{"compound": "Li2BeSiO4", "space_group": "Pc", "method": "DFT-r2SCAN", "mean phonon frequency (Li) [cm-1]": 433, "mean phonon frequency (Be) [cm-1]": 661, "mean phonon frequency (Si) [cm-1]": 597, "mean phonon frequency (O) [cm-1]": 524}
{"compound": "trigonal SrMgNiF6", "space_group": "P-31c, no. 163", "method": "r²SCAN+U", "mean phonon frequency (Sr) [cm-1]": 137, "mean phonon frequency (Mg) [cm-1]": 355, "mean phonon frequency (Ni) [cm-1]": 238, "mean phonon frequency (F) [cm-1]": 287}
{"compound": "SiO2", "space_group": "P21/c", "method": "DFT-r2SCAN", "mean phonon frequency (Si) [cm-1]": 612, "mean phonon frequency (O) [cm-1]": 542}
{"compound": "monoclinic Cu2HgGeSe2S2", "space_group": "C2, no. 5", "method": "DFT-r2SCAN", "mean phonon frequency (Cu) [cm-1]": 114, "mean phonon frequency (Hg) [cm-1]": 58, "mean phonon frequency (Ge) [cm-1]": 194, "mean phonon frequency (Se) [cm-1]": 155, "mean phonon frequency (S) [cm-1]": 261}
{"compound": "pyroxene-type BiGaO3", "method": "DFT-r2SCAN", "mean phonon frequency (Bi) [cm-1]": 109, "mean phonon frequency (Ga) [cm-1]": 243, "mean phonon frequency (O) [cm-1]": 411}
{"compound": "tetragonal Hf2Hg", "space_group": "I4/mmm, no. 139", "method": "DFT-r2SCAN", "mean phonon frequency (Hf) [cm-1]": 113, "mean phonon frequency (Hg) [cm-1]": 72}
{"compound": "X1-Er2SiO5", "method": "DFT-r2SCAN", "mean phonon frequency (Er) [cm-1]": 139, "mean phonon frequency (Si) [cm-1]": 596, "mean phonon frequency (O) [cm-1]": 476}
{"compound": "tetragonal ordered Cs0.25K0.25Na0.5Li3SiO4", "space_group": "I4/m, no. 87", "method": "DFT-r2SCAN", "mean phonon frequency (Cs) [cm-1]": 80, "mean phonon frequency (K) [cm-1]": 160, "mean phonon frequency (Na) [cm-1]": 182, "mean phonon frequency (Li) [cm-1]": 414, "mean phonon frequency (Si) [cm-1]": 586, "mean phonon frequency (O) [cm-1]": 455}
{"compound": "BaAuSF", "space_group": "Cmme", "method": "DFT-r2SCAN", "mean phonon frequency (Ba) [cm-1]": 96, "mean phonon frequency (Au) [cm-1]": 73, "mean phonon frequency (S) [cm-1]": 236, "mean phonon frequency (F) [cm-1]": 222}
{"compound": "cubic PtAg3", "space_group": "Pm-3m, no. 221", "method": "DFT-r2SCAN", "mean phonon frequency (Pt) [cm-1]": 92, "mean phonon frequency (Ag) [cm-1]": 122}
{"compound": "Cs4Au6S5", "space_group": "P31m", "method": "r²SCAN+rVV10", "mean phonon frequency (Cs) [cm-1]": 56, "mean phonon frequency (Au) [cm-1]": 76, "mean phonon frequency (S) [cm-1]": 262}
{"compound": "monoclinic Y7ScO12", "space_group": "C2/c, no. 15", "method": "DFT-r2SCAN", "mean phonon frequency (Y) [cm-1]": 201, "mean phonon frequency (Sc) [cm-1]": 258, "mean phonon frequency (O) [cm-1]": 404}
{"compound": "monoclinic Ba2CaUO6", "space_group": "P2_1/c, no. 14", "method": "DFT-r2SCAN", "mean phonon frequency (Ba) [cm-1]": 94, "mean phonon frequency (Ca) [cm-1]": 244, "mean phonon frequency (U) [cm-1]": 170, "mean phonon frequency (O) [cm-1]": 337}
{"compound": "orthorhombic FeBO3", "space_group": "Pnma, no. 62", "method": "r²SCAN+U", "mean phonon frequency (Fe) [cm-1]": 240, "mean phonon frequency (B) [cm-1]": 877, "mean phonon frequency (O) [cm-1]": 517}
{"compound": "Bi12NiO20", "space_group": "C2", "method": "r²SCAN+U", "mean phonon frequency (Bi) [cm-1]": 100, "mean phonon frequency (Ni) [cm-1]": 246, "mean phonon frequency (O) [cm-1]": 350}
{"compound": "NaBNH5", "space_group": "Pbca", "method": "r²SCAN+rVV10", "mean phonon frequency (Na) [cm-1]": 161, "mean phonon frequency (B) [cm-1]": 643, "mean phonon frequency (N) [cm-1]": 533, "mean phonon frequency (H) [cm-1]": 1476}